- B2 cobalt aluminide [Pm-3m, No. 221], P = 5 GPa: PBEsol λe-ph 0.061, electron mean free path (EMFP) at room temperature 68.26 nm
- cubic lutetium dihydride, P = 4 GPa: r²SCAN λe-ph 0.318, electron mean free path (EMFP) at room temperature 10.70 nm